| formula | space group | theory | result |
|---|---|---|---|
| CeFe4B4 | P4_2/n | r2SCAN | unit cell volume (Z = 2) 190.3 Å³ |
| Cu4BiAs3S4 | Pm | PBEsol | conventional cell volume (12 atoms) 240.0 Å³ |
| B1 BaTe | - | r2SCAN | unit cell volume (Z = 4) 352.4 Å³; volume per atom 44.05 Å³ |
| rhombohedral PrNiO3 | - | r2SCAN+U | cell volume (hexagonal axes, 30 atoms) 336.0 Å³ |
| MoH | P6_3/mmc | r2SCAN-L | volume of the conventional unit cell 35.15 Å³; number of atoms in the cell 4; volume per atom 8.787 Å³ |
| VReSe4 | P-6m2 | PBE+D3(BJ) | cell volume V 114.0 Å³; number of formula units Z 1 |
| TiGa2 | I4_1/amd | LDA | volume of the unit cell 351.4 Å³; number of atoms in the cell 24 |
| Ga2PSb | I-42d | PET-MAD-S 1.6 (machine-learned potential) | volume of the unit cell 386.0 Å³; number of formula units Z 4 |
| Mo5As4 | I4/m | r2SCAN | unit cell volume 304.9 Å³; number of formula units Z 2 |
| SrLu2Se4 | Pnma | r2SCAN+rVV10 | unit cell volume 735.8 Å³; number of atoms in the cell 28 |
| Tl4HgTeSe2 | Ibam | r2SCAN+rVV10 | unit cell volume (32 atoms) 963.8 Å³ |
| Hf2ZrSnSe8 | C2/m | r2SCAN+rVV10 | unit cell volume 618.5 Å³; number of atoms in the cell 24; volume per atom 25.77 Å³ |